PBEsol+DMFT predicts that CoHfSi (Pnma) has a γel of 5.769 mJ/(mol K²).
r²SCAN predicts that Au2Ti5Si2 (Cmce) has an energy above the convex hull of 87 meV/atom, an E_coh of 4.98 eV atom⁻¹, a N(EF) of 0.78 per eV per atom, a γ_band of 16.56 mJ/(mol K²), a ρ_calc of 7.74 g/cm^3 and an E_form (SOC) of -0.603 eV atom⁻¹.
r²SCAN gives InCu2Tm2 (P4/mbm) an energy above the convex hull of 0.0 meV/atom, a N(EF) of 0.74 per eV per atom, a γ_band of 8.65 mJ/(mol K²) and a ρ_calc of 9.62 g/cm^3.
PET-OMAD-S (machine-learned potential) predicts that RhMo (P-6m2) has a lowest ω_opt(Γ) (< 0 if imaginary) of 139.4 1/cm, a mean linear thermal expansivity at room temperature of 12.49 10⁻⁶/K, a linear thermal expansion coefficient perpendicular to the c axis at room temperature of 19.15 10⁻⁶/K, an αc at room temperature of -0.821 10⁻⁶/K, an average Grüneisen parameter at room temperature of 3.056 and a heat capacity at constant pressure (300 K) of 49.00 J/(mol K).